DFT results

formula, symmetry, functional, result
tetragonal Mg2Sc2Ti, "I4/mmm, tetragonal", OFR2, unit-cell volume 215.8 Å³; number of atoms in the cell 10; volume per atom 21.58 Å³
orthorhombic Li4CuZnO4, "Imm2, orthorhombic", r2SCAN meta-GGA, unit-cell volume 188.6 Å³; number of formula units Z 2
tetragonal ScHfZnGa, "P4mm, tetragonal", r2SCAN meta-GGA, unit-cell volume (4 atoms) 72.21 Å³; volume per atom 18.05 Å³
hexagonal Ta4Ni3, "P6/mmm, hexagonal", HSEsol, unit-cell volume (Z = 1) 99.64 Å³
β′-AgZn, -, r2SCAN meta-GGA, unit-cell volume (2 atoms) 31.02 Å³
rhombohedral CsRb2LaI6, "R3, rhombohedral", GGA-PBEsol, unit-cell volume (hexagonal axes) 1622 Å³; number of atoms in the cell 30; volume per atom 54.08 Å³
hexagonal AlBNSb, "P-6m2, hexagonal", revPBE+D3(BJ), unit-cell volume (Z = 1) 67.12 Å³
Hf4AuCuC2, P-6m2, MACE-MPA-0 (machine-learned potential), unit-cell volume (8 atoms) 128.3 Å³
rhombohedral Ge3Te4, "R-3m, rhombohedral", optB88-vdW, "unit-cell volume (hexagonal axes, Z = 3) 595.1 Å³"
beta-Sr2SiO4, -, HSE06 hybrid DFT, unit-cell volume (28 atoms) 393.4 Å³
triclinic ZrO2I2, "P-1, triclinic", HSE06+D3, unit-cell volume 277.8 Å³; number of atoms in the cell 10
tetragonal ordered Sr3Sn0.5Si0.5O, "P4/mmm, tetragonal", GGA-PBEsol, unit-cell volume (10 atoms) 257.1 Å³; volume per atom 25.71 Å³
tetragonal CdPbSb2, "I-42d, tetragonal", GGA-PBEsol, unit-cell volume (16 atoms) 572.8 Å³
monoclinic HgCN2, "P21/c, monoclinic", r²SCAN+rVV10, unit-cell volume (Z = 4) 241.0 Å³
cubic Ni3PdIn4, "Im-3m, cubic", r2SCAN meta-GGA, unit-cell volume (Z = 2) 252.4 Å³; volume per atom 15.77 Å³
tetragonal CrTeO6, "P4/mbm, tetragonal", r2SCAN meta-GGA, unit-cell volume 193.6 Å³; number of formula units Z 2; volume per atom 12.10 Å³